First-principles data

When TiTaAl2 (P4/mmm) is calculated with GGA-PBEsol, the theoretical density is 7.300 g/cm3, the mean nearest-neighbour distance is 2.807 angstrom, the a-axis lattice constant is 2.807 angstrom, the unit-cell edge length c is 8.165 angstrom and the ⟨dNN⟩ (Ta site, 12-fold coordination) is 2.846 angstrom.